Within r²SCAN+rVV10, K2CeHo2S6 in C2/m (remark: 4f levels left out) is found to have an energy above hull of 40 meV/atom and a density of 4.03 g/cm³. GeTe2O6 in C2/c, #15 was studied in r2SCAN, where its electron mass (at 8° from c) equals 2.0 m_e, its electron mass (along b) equals 2.6 m_e and its electron mass (at 8° from the normal to the bc plane) equals 2.8 m_e. Within PBEsol, SrAg2GaSi in I4mm, #107 is found to have a formation energy of -0.35 eV/atom. Within r2SCAN, delafossite silver aluminate in R-3m, #166 is found to have an elastic constant C44 of 17.69 GPa, a highest zone-centre vibration of the computed cell of 712.1 cm⁻¹ and a Poisson's ratio (Hill average) of 0.336. Ag6TeS2 in C2/m, #12 was studied in r²SCAN+rVV10, where its nearest neighbours (Ag–S) equals 2.46 Å and its nearest neighbours (Ag–Te) equals 2.69 Å. Within PBE0, Li substituting for Zn next to Li substituting for Zn in IGZO in P2/m, #10 (compositionally ordered alloy) is found to have a transition level above valence band (-1/-2) of 1.62 eV. CaPaF6 in P321 was studied in r2SCAN (remark: the magnetic order is undecided), where its largest atomic moment equals 0.79 μB, its magnetisation equals 0.11 T and its lead of parallel spins over the best other order equals 0.0 meV per magnetic atom. La4O4Se2S in Amm2, #38 was studied in r2SCAN (remark: signs depend on the cell's orientation), where its second-harmonic coefficient (d31) equals -32.6 pm/V, its second-harmonic coefficient (d33) equals -1.73 pm/V and its second-harmonic coefficient (d32) equals 0.50 pm/V.